Calculated properties

compound	space group	method	result
Bi1 O6 Ru2	P-31m, trigonal	DFT-r2SCAN	unit cell volume 112.8 Å³; number of formula units Z 1
AgZnAsS4	I-4	SevenNet-l3i5 (machine-learned potential)	unit cell volume 313.7 Å³; number of atoms in the cell 14; volume per atom 22.41 Å³
demicheleite-(I) (bismuth sulfide iodide)	-	r2SCAN+rVV10	volume of the unit cell 370.3 Å³; number of atoms in the cell 12
Cu3 O4 Si1	C2, monoclinic	DFT-HSE06	conventional cell volume (16 atoms) 178.7 Å³
Mg3 Se5 Sn2	R-3m, rhombohedral	SOGGA	conventional cell volume (hexagonal axes, 30 atoms) 679.8 Å³
ZrPt2SSe5	P3m1	HSE06+D3(BJ)	unit cell volume (Z = 1) 182.2 Å³
L12 Fe3Pd	Pm-3m	DFT-PBE	conventional cell volume (Z = 1) 52.19 Å³
C1 Hf3 N2 Nb1	I4mm, tetragonal	DFT-r2SCAN	volume of the unit cell (Z = 2) 185.1 Å³
magnesia	-	r2SCAN+D4	volume of the conventional unit cell 73.28 Å³; number of formula units Z 4
Lu2 Mg1 O6 Ti1	P21/c, monoclinic	DFT-r2SCAN	unit cell volume (20 atoms) 213.2 Å³
B2 RuZr	Pm-3m	DFT-PBE	unit cell volume (Z = 1) 34.98 Å³; volume per atom 17.49 Å³
zirconium orthosilicate	C2, monoclinic	rigid-ion Morse (force field)	unit cell volume 584.6 Å³; number of formula units Z 4